Compound  Space group  Method  Result
monoclinic YIrGa₃  P2₁/m  r2SCAN  unit cell volume (10 atoms) 183.4 Å³
rhombohedral LaScRu₂O₆  R3  PBEsol  unit cell volume (hexagonal axes) 358.8 Å³; number of formula units Z 3; volume per atom 11.96 Å³
orthorhombic InGaN₂  Pmc2₁  LDA  unit cell volume 103.7 Å³; number of formula units Z 2
tetragonal Li₄CuAuSb₂  P4̄m2  r2SCAN  unit cell volume (Z = 1) 132.7 Å³
CuAg3Cd2I8  C2  r2SCAN  unit cell volume (Z = 2) 1038 Å³
monoclinic Rb₃Cr₂Se₄  C2/c  r2SCAN+rVV10  unit cell volume (36 atoms) 1131 Å³
orthorhombic Sc₂ZrZnCu₂Al₃  Amm2  r2SCAN  unit cell volume (18 atoms) 304.3 Å³; volume per atom 16.91 Å³
orthorhombic Mg₂Co₂Ga  Immm  PET-OMat-S (machine-learned potential)  unit cell volume 153.8 Å³; number of formula units Z 2
tetragonal YPt₂CuGa  I4̄m2  r2SCAN  unit cell volume (Z = 2) 177.6 Å³
trigonal GeBrCl₄  P3̄  optB86b-vdW  unit cell volume (12 atoms) 428.0 Å³; volume per atom 35.67 Å³
cubic UNi₄Zn  F4̄3m  r2SCAN-L  unit cell volume (24 atoms) 320.1 Å³
Sc3InSe4  P2/m  r2SCAN+rVV10  unit cell volume (80 atoms) 1836 Å³
monoclinic Tl₂TeS₄  C2/m  r2SCAN+D3(BJ)  unit cell volume 372.2 Å³; number of atoms in the cell 14
tetragonal Sn₄PbSe₅  I4/m  PET-OMat-S (machine-learned potential)  unit cell volume (20 atoms) 565.2 Å³
monoclinic Y₂Pd₃Cu₂  C2/m  r2SCAN  unit cell volume (14 atoms) 250.5 Å³; volume per atom 17.89 Å³
rhombohedral Zr₂GeTe  R3m  r2SCAN  unit cell volume (hexagonal axes, 12 atoms) 272.0 Å³; volume per atom 22.67 Å³
HfTa2ZrSi4  Pmm2  LDA  unit cell volume 130.6 Å³; number of formula units Z 1
trigonal ZrHf₃Al₂C₂  P3m1  r2SCAN  unit cell volume 134.0 Å³; number of formula units Z 1; volume per atom 16.75 Å³
tetragonal copper magnesium tin sulfide  P4̄2m  r2SCAN  unit cell volume (Z = 1) 164.6 Å³
trigonal Sn₂S₃Te  P3m1  LDA  unit cell volume 141.9 Å³; number of formula units Z 1
Hg4CdSe4Te  Imm2  PBEsol  unit cell volume 599.6 Å³; number of formula units Z 2
YInCu2Te4  P2/m  PET-OMat-S (machine-learned potential)  unit cell volume (Z = 1) 226.9 Å³
orthorhombic boron monoxide  Pnnm  r2SCAN  unit cell volume (8 atoms) 87.68 Å³; volume per atom 10.96 Å³
wurtzite cadmium monosulfide  -  PET-OMAD-S (machine-learned potential)  unit cell volume 99.01 Å³; number of atoms in the cell 4